With DFT-r2SCAN, we obtain for FeCu5Al2 in P4/mmm, tetragonal a cell volume V of 97.44 Å³ and a number of atoms in the cell of 8. Calculations on LaAuZnAs2 in P3m1, trigonal with r²SCAN+rVV10 yield a unit cell volume (5 atoms) of 112.2 Å³. Calculations on CuInTe2 in Pmn2_1, orthorhombic with r²SCAN+D3(BJ) yield a cell volume V of 239.2 Å³ and a number of formula units Z of 2. With r²SCAN+SOC, we obtain for Nb5Pt in P-1, triclinic a volume of the conventional unit cell (Z = 1) of 105.0 Å³. With DFT-PBEsol, we obtain for HfTi4C4P in I4/mmm a unit cell volume of 233.5 Å³ and a number of atoms in the cell of 20. Calculations on HfGeO4 in Cmmm, orthorhombic with r²SCAN+D3(BJ) yield a unit cell volume (Z = 2) of 130.6 Å³. With DFT-HSE06, we obtain for CeGe7O16 in C2 a volume of the conventional unit cell of 840.0 Å³ and a number of formula units Z of 2. Calculations on Pd6PtZn in Fm-3m, cubic with DFT-r2SCAN yield a unit cell volume of 470.7 Å³, a number of formula units Z of 4 and a volume per atom of 14.71 Å³. With PET-OMAD-S (machine-learned potential), we obtain for Ge3Si5 in Cm, monoclinic a unit cell volume of 334.4 Å³ and a number of formula units Z of 2. With PW91, we obtain for V2SiGe in Pmmm a unit cell volume (4 atoms) of 55.64 Å³. Calculations on chalcopyrite AgInSe2 with DFT-HSE06 yield a unit cell volume (16 atoms) of 451.8 Å³. Calculations on Ba2Mo2O4(OH)F7 in P1, triclinic with DFT-r2SCAN yield a cell volume (Z = 1) of 251.3 Å³ and a volume per atom of 14.78 Å³.